DFT results

We ran r2SCAN+rVV10 on triclinic HfZrO₄(001) [baddeleyite (001)] on top of Bi₂O₂Te(101) and found that its shortest distance across is 2.72 Å. When O₉RhSr₃Ti₂ in P3̄m1, No. 164 is calculated with r2SCAN meta-GGA, the wavelength (dip in reflectance) is 410 nm and the reflectance (dip in reflectance) is 21 %. When Rb₃S₆Th₂Tl in C2/m, No. 12 is calculated with r2SCAN meta-GGA, the r2SCAN gap without the coupling is 1.87 eV. We ran HSE06 hybrid DFT on a randomly mixed alloy of CaₓSr₁₋ₓO (x = 0.246) in Fm3̄m, No. 225 and found that its calculated band gap is 4.88 eV. When electrons as charge carriers in Bi₂GeTe₄ in R3̄m, No. 166 is calculated with r2SCAN+SOC (remark: The undoped crystal's own electrons and holes change the coefficient by 10 μV/K or more up to 10¹⁸ per cm³ at 300 K, up to 10¹⁹ at 600 K and up to 10²⁰ at 900 K, and the second set's often at heavier doping and lower temperature too. Those values, of which some even have their sign reversed, hang on the gap, and on giving electrons and holes the same relaxation time. r2SCAN usually makes a gap too narrow. HSE06 gives these bands a gap of 0.07 eV), the highest power factor over relaxation time (with a coefficient of at least 100 microvolt per K, 300 K) is 2.8 ×10¹⁰ W/(m K² s) and the highest power factor over relaxation time (with a coefficient of at least 100 microvolt per K, 600 K) is 7.3 ×10¹⁰ W/(m K² s). We ran r2SCAN meta-GGA on Mg₂Sc₃ in P4/mmm, No. 123 and found that its log moment slope with log volume is 0.41 and its hydrostatic bulk modulus is 52.6 GPa. We ran HSE06 hybrid DFT on C₆H₈NO₃P in P2₁, No. 4 and found that its calculated band gap is 5.08 eV. We ran r2SCAN meta-GGA on Ag₁₄AuIn in Amm2, No. 38 and found that its resistivity times mean free path along worst axis is 12.1 ×10⁻¹⁶ Ω m². We ran r2SCAN+SOC on Fe₂Pd₃Pt₃ in Pmmm, No. 47 and found that its magnetic anisotropy constant is 1.12 MJ/m³, its magnetic hardness parameter is 1.26, its bound on the energy product is 176 kJ/m³ and its spin magnetisation is 0.94 T. As measured, AsIn (zincblende, F-43m) has a bulk modulus of 60 GPa. We ran r2SCAN+rVV10 on wurtzite AsIn and found that its bulk modulus is 60 GPa. As measured, unstrained AlKO4Si (kaliophilite) has a refractive index of 1.532 (at 589 nm). When AlKO₄Si in I4̄, No. 82 (ε_biax = +3.6% in the (110) plane, all other strains zero) is calculated with GGA-PBEsol, the lowest optical phonon at the zone centre (negative if imaginary) is 61.28 cm⁻¹, the mean electronic relative permittivity is 2.328 and the long-wavelength refractive index (mean over directions) is 1.526. When HNbSSe in R3m, No. 160 ((2,2) superlattice) is calculated with HSE06+D3(BJ), the shear modulus (Hill average) is 50.06 GPa, the Young's modulus (Hill average) is 121.8 GPa, the elastic constant C11 is 253.8 GPa, the elastic constant C12 is 70.72 GPa, the elastic constant C13 is 13.86 GPa and the elastic constant C33 is 73.74 GPa. We ran r2SCAN+U on Ba₂MnMoO₆ in R3̄m, No. 166 and found that its mean Bader basin volume (Ba) is 22.7 Å³, its mean Bader basin volume (Mn) is 9.2 Å³, its mean Bader basin volume (Mo) is 8.2 Å³ and its mean Bader basin volume (O) is 13.3 Å³. When Si2Se3O in C2 is calculated with r2SCAN meta-GGA, the mean electron effective mass is 0.58 electron masses. We ran r2SCAN meta-GGA on Al₃AuHf₃NiPd in P6̄, No. 174 and found that its colour CIELAB (L*) is 78, its colour CIELAB (a*) is 1, its colour CIELAB (b*) is 2 and its colour CIELAB (C*) is 2. We ran r2SCAN meta-GGA on Y2TeSe in R3m (remark: the magnetic order is undecided) and found that its net magnetic moment is 0.00 μB per atom.